Formula & Symmetry & Theory & Result \\
\hline
triclinic TiSeSN3Cl2 & P-1 & r2SCAN+rVV10 & cell volume 311.4 Å³; number of formula units Z 2 \\
double perovskite LiLa2TaO6 & - & r2SCAN+SOC & unit cell volume (20 atoms) 258.5 Å³; volume per atom 12.92 Å³ \\
monoclinic Na2InNp3Te6 (sodium indium neptunium telluride) & C2/m & r2SCAN+rVV10 & cell volume (24 atoms) 806.6 Å³; volume per atom 33.61 Å³ \\
orthorhombic PbSnS2 (lead tin sulfide) & Pmc2_1 & rev-vdW-DF2 & volume of the conventional unit cell (8 atoms) 203.3 Å³; volume per atom 25.41 Å³ \\
monoclinic GePN3 & C2/c & r2SCAN+rVV10 & cell volume (40 atoms) 402.0 Å³ \\
orthorhombic W3VSi5 (tungsten vanadium silicide) & Imm2 & SevenNet-0 (machine-learned potential) & volume of the conventional unit cell (Z = 2) 247.2 Å³ \\
rhombohedral In4GaP3As2 & R3m & DFT (PBE) & volume of the conventional unit cell (hexagonal axes) 803.9 Å³; number of atoms in the cell 30 \\
orthorhombic TiS3 (titanium trisulphide) & Cmcm & PET-MAD-S 1.6+D3(BJ) (machine-learned potential) & volume of the conventional unit cell (16 atoms) 298.2 Å³; volume per atom 18.64 Å³ \\
scheelite-type calcium selenate & - & r2SCAN+rVV10 & cell volume 292.8 Å³; number of atoms in the cell 24 \\
hexagonal BeZn2OTe2 & P6_3mc & r2SCAN meta-GGA & cell volume (Z = 2) 251.9 Å³ \\
tetragonal YAlV2O8 (yttrium aluminum vanadium oxide) & I-4 & AM05 & unit cell volume 252.0 Å³; number of atoms in the cell 24 \\
Hf4Co2In3Ga2 & C2/m & r2SCAN meta-GGA & volume of the conventional unit cell (22 atoms) 407.4 Å³; volume per atom 18.52 Å³ \\
monoclinic Cs4Fe2O5 (cesium iron oxide) & C2 & r2SCAN+rVV10 & conventional cell volume (22 atoms) 477.6 Å³; volume per atom 21.71 Å³ \\
monoclinic AcLaTl2Te3Se & Pm & r2SCAN meta-GGA & unit cell volume (8 atoms) 305.9 Å³; volume per atom 38.23 Å³ \\
tetragonal LaCuAsF & P4/nmm & r2SCAN meta-GGA & unit cell volume (Z = 2) 139.4 Å³; volume per atom 17.43 Å³ \\
monoclinic ErMo15C8 (erbium molybdenum carbide) & Cm & r2SCAN meta-GGA & unit cell volume 611.0 Å³; number of atoms in the cell 48 \\
monoclinic intermetallic CaMgAg4In2 & C2/m & DFT (PBEsol) & cell volume V (Z = 2) 314.6 Å³; volume per atom 19.66 Å³ \\
MnFe6 & C2/m & SevenNet-l3i5 (machine-learned potential) & unit cell volume (Z = 2) 151.2 Å³; volume per atom 10.80 Å³ \\
orthorhombic CaPbHf2O6 (calcium lead hafnium oxide) & Imm2 & SG4 & volume of the unit cell 263.4 Å³; number of atoms in the cell 20; volume per atom 13.17 Å³ \\
cubic intermetallic Zr2Ag3PdSn2 & Pn-3m & HSE06 hybrid DFT & conventional cell volume (16 atoms) 305.6 Å³; volume per atom 19.10 Å³ \\
tetragonal Ga3As2N5 & I-4m2 & r2SCAN meta-GGA & unit-cell volume 260.7 Å³; number of formula units Z 2 \\
Zr4CN3 & Pm-3m & DFT (PBEsol) & unit cell volume 96.33 Å³; number of formula units Z 1 \\
Cd4Te2SeS & I-4 & r2SCAN+rVV10 & unit cell volume 486.1 Å³; number of formula units Z 2 \\
tetragonal MgCdTe2 (magnesium cadmium telluride) & P-4m2 & MACE-MPA-0 (machine-learned potential) & cell volume V (8 atoms) 285.4 Å³ \\